Calculated properties

MnBO3 (R-3) was studied in r2SCAN+U+rVV10, where its largest atomic moment equals 4.18 μB, its magnetisation equals 1.03 T and its lead of parallel spins over the best other order equals 26 meV per magnetic atom.
the Co-Zn-Ga compound Co6ZnGa (Fm-3m) was studied in r²SCAN, where its largest atomic moment equals 1.85 μB, its magnetisation equals 1.32 T, its size of the spin polarisation at Fermi level equals 65 % and its lead of parallel spins over the best other order equals 67 meV per magnetic atom.